Simulation summary

## Ta3MoRu4Au4 (Imm2, orthorhombic)
MACE-MPA-0 (machine-learned potential) results
θD from the mean sound velocity: 241.1 K

## ScCuSe2 (P-42_1m, tetragonal)
GAM results
θD from the mean sound velocity: 259.1 K

## MoRu2Si (P4/mmm, tetragonal)
DFT-LDA results
θD from the mean sound velocity: 540.5 K

## MgAg2MoSe4 (I-4, tetragonal)
r2SCAN meta-GGA results
remark: not the ground state
θD from the mean sound velocity: 171.2 K

## Ca2LaTaO6 (R-3, rhombohedral)
GGA-PBEsol results
θD from the mean sound velocity: 452.6 K

## IrCoCu2Al4 (Cmm2, orthorhombic)
GGA-PBEsol results
θD from the mean sound velocity: 492.9 K

## RhCu4Al5 (C2/m, monoclinic)
r2SCAN meta-GGA results
θD from the mean sound velocity: 496.9 K

## In4GaAlAs6 (Cm, monoclinic)
PET-MAD-S 1.6+D3(BJ) (machine-learned potential) results
θD from the mean sound velocity: 265.4 K

## KNaLi2Be4SbP3 (Cm, monoclinic)
PET-OMAD-S (machine-learned potential) results
θD from the mean sound velocity: 404.8 K

## Mg4Se3S (R3m, rhombohedral)
GGA-PBEsol results
θD from the mean sound velocity: 190.3 K

## CaWO4 (P2/c)
r2SCAN meta-GGA results
θD from the mean sound velocity: 346.3 K
lab value: CaWO4 (tetragonal, I41/a): Debye temperature = 349.1 K (293 K, from elastic constants, Hill average of measured adiabatic single-crystal elastic constants)

## MgHgZn2Te4 (P-4m2)
GGA-PBEsol results
θD from the mean sound velocity: 182.2 K

## NiAu2Zn (P4mm, tetragonal)
GGA-PBEsol results
θD from the mean sound velocity: 179.4 K

## HgZn2S2Se (P3m1, trigonal)
GGA-PBEsol results
θD from the mean sound velocity: 241.6 K

## LaRuRhPt3 (Imma, orthorhombic)
r2SCAN meta-GGA results
θD from the mean sound velocity: 301.0 K

## B4N2PAs (P3m1, trigonal)
GGA-PBEsol results
θD from the mean sound velocity: 952.3 K